{"formula": "TaIrCuAl5", "sg": "P3m1", "xc": "r2SCAN", "unit cell volume [Å³]": 123.9, "number of formula units Z": 1}
{"formula": "Ag2CdGeTe4", "sg": "I-4, tetragonal", "xc": "r2SCAN+rVV10", "unit cell volume [Å³]": 506.7, "number of formula units Z": 2}
{"formula": "ZnSe", "sg": "R-3m, rhombohedral", "xc": "rVV10", "unit cell volume (hexagonal axes, 12 atoms) [Å³]": 283.4, "volume per atom [Å³]": 23.62}
{"formula": "YSnGe", "sg": "Cmcm, orthorhombic", "xc": "r2SCAN", "unit cell volume [Å³]": 286.6, "number of formula units Z": 4}